First-principles data

LaZrN2 (lanthanum zirconium nitride) in P4/mmm by r2SCAN meta-GGA → cell volume 60.81 Å³, number of atoms in the cell 4
HgZn3Te4 in Amm2 by Stillinger-Weber (force field) → cell volume 473.8 Å³, number of atoms in the cell 16